DFT results

Within r2SCAN+rVV10, indium silicon tin oxide glass (In<sub>0.74</sub>Si<sub>0.18</sub>Sn<sub>0.08</sub>O<sub>1.63</sub>) (remark: a learned potential made the glass) is found to have an ion-clamped dielectric constant of 3.98 and a static dielectric constant (electronic + ionic) of 16.1.
Cu2HgGeTeSe3 (Cm) was studied in r2SCAN with spin–orbit coupling (remark: The undoped crystal's own electrons and holes change the coefficient by 10 μV/K or more up to 10¹⁹ per cm³ at 300 K, up to 10²⁰ at 600 K and up to 10²⁰ at 900 K, and the second set's often at heavier doping and lower temperature too. Those values, of which some even have their sign reversed, hang on the overlap, and on giving electrons and holes the same relaxation time. r2SCAN can close a real gap. HSE06 gives these bands a gap of 0.38 eV), where its thermoelectric power of the undoped crystal along its lowest-resistivity direction at room temperature equals -44 μV K⁻¹, its thermoelectric power of the undoped crystal along its lowest-resistivity direction at 600 K equals -49 μV K⁻¹, its thermoelectric power of the undoped crystal along its lowest-resistivity direction at 900 K equals -49 μV K⁻¹, its zero-doping Seebeck coefficient at room temperature in the second most conductive principal direction equals -67 μV K⁻¹, its zero-doping Seebeck coefficient at 600 K in the second most conductive principal direction equals -80 μV K⁻¹ and its zero-doping Seebeck coefficient at 900 K in the second most conductive principal direction equals -82 μV K⁻¹.